| formula | symmetry | case | method | result | experiment |
|---|---|---|---|---|---|
| MgS | P63/mmc | - | r²SCAN+rVV10 | lattice contribution to the thermal conductivity at 300 K, maximized over direction (Boltzmann equation, r2SCAN functional) 28.54 W/mK | - |
| monoclinic BaPb3Dy2Ta2O12 | P2_1 | temperature: 300 | r2SCAN | lattice contribution to the thermal conductivity at 300 K, maximized over direction (Boltzmann equation, r2SCAN functional) 1.19 W/mK; lattice contribution to the thermal conductivity at 300 K (directional average, single isotope per element, r2SCAN + BTE) 1.08 W/mK; Γ_4ph/Γ_total of heat-carrying phonons at 300 K (r2SCAN, BTE) 16.2 %; phonon mean free path at which the normalized cumulative κ_L reaches 0.5 (BTE with r2SCAN, T = 300 K) 13.9 nm; r2SCAN phonon thermal conductivity in the a direction at 300 K from Boltzmann transport theory 1.12 W/mK; lattice thermal conductivity along the b axis at 300 K (BTE, r2SCAN) 0.98 W/mK | - |
| tetragonal K4PbGe3 | I-4 | - | r2SCAN | lattice contribution to the thermal conductivity at 300 K, maximized over direction (Boltzmann equation, r2SCAN functional) 0.32 W/mK | - |
| rhombohedral AlSi2P | R3m | temperature: 300, grain: 20 | r²SCAN+rVV10 | lattice contribution to the thermal conductivity at 300 K, maximized over direction (Boltzmann equation, r2SCAN functional) 98.45 W/mK; lattice contribution to the thermal conductivity at 300 K (directional average, single isotope per element, r2SCAN + BTE) 97.26 W/mK; Γ_4ph/Γ_total of heat-carrying phonons at 300 K (r2SCAN, BTE) 7.5 %; phonon mean free path at which the normalized cumulative κ_L reaches 0.5 (BTE with r2SCAN, T = 300 K) 233.4 nm; r2SCAN phonon thermal conductivity in the a direction at 300 K from Boltzmann transport theory 98.45 W/mK; lattice thermal conductivity along the b axis at 300 K (BTE, r2SCAN) 98.45 W/mK | - |
| tetragonal HfSnO4 | P-42_1m | - | r2SCAN | lattice contribution to the thermal conductivity at 300 K, maximized over direction (Boltzmann equation, r2SCAN functional) 25.51 W/mK | - |
| tetragonal CuGa2AsSe2 | I-4m2 | - | r²SCAN+rVV10 | lattice contribution to the thermal conductivity at 300 K, maximized over direction (Boltzmann equation, r2SCAN functional) 11.77 W/mK | - |
| GaSiO3 | C2/c | temperature: 300 | r2SCAN | lattice contribution to the thermal conductivity at 300 K, maximized over direction (Boltzmann equation, r2SCAN functional) 14.30 W/mK; lattice contribution to the thermal conductivity at 300 K (directional average, single isotope per element, r2SCAN + BTE) 8.88 W/mK; Γ_4ph/Γ_total of heat-carrying phonons at 300 K (r2SCAN, BTE) 21.0 %; phonon mean free path at which the normalized cumulative κ_L reaches 0.5 (BTE with r2SCAN, T = 300 K) 66.0 nm; r2SCAN phonon thermal conductivity in the a direction at 300 K from Boltzmann transport theory 6.68 W/mK; lattice thermal conductivity along the b axis at 300 K (BTE, r2SCAN) 7.02 W/mK | - |
| orthorhombic LiZr2N3 | Cmcm | - | r2SCAN | lattice contribution to the thermal conductivity at 300 K, maximized over direction (Boltzmann equation, r2SCAN functional) 21.26 W/mK | - |
| zinc-blende ZnS | F-43m | temperature: 300, grain: 1 | r2SCAN | lattice contribution to the thermal conductivity at 300 K, maximized over direction (Boltzmann equation, r2SCAN functional) 36.06 W/mK; lattice contribution to the thermal conductivity at 300 K (directional average, single isotope per element, r2SCAN + BTE) 40.62 W/mK; Γ_4ph/Γ_total of heat-carrying phonons at 300 K (r2SCAN, BTE) 18.7 %; phonon mean free path at which the normalized cumulative κ_L reaches 0.5 (BTE with r2SCAN, T = 300 K) 289.7 nm; r2SCAN phonon thermal conductivity in the a direction at 300 K from Boltzmann transport theory 36.06 W/mK; lattice thermal conductivity along the b axis at 300 K (BTE, r2SCAN) 36.06 W/mK | thermal conductivity 0.26 W/(cm K) (zincblende, 300 K) |